orthorhombic Mn<sub>5</sub>AgF<sub>12</sub> [No. 65]; PBE+U; unit cell volume (Z = 2): 502.6 Å³
orthorhombic Cs<sub>3</sub>Pt<sub>2</sub>O<sub>4</sub> [No. 63]; DFT (r2SCAN); unit cell volume (Z = 4): 792.7 Å³; volume per atom: 22.02 Å³
Pb3Sn3Se4Te2 [C2/m]; DFT (PBEsol); unit cell volume (Z = 2): 697.1 Å³; volume per atom: 29.05 Å³
cubic Ba<sub>2</sub>InHfO<sub>6</sub> [No. 225]; DFT (r2SCAN); unit cell volume (Z = 4): 597.6 Å³; volume per atom: 14.94 Å³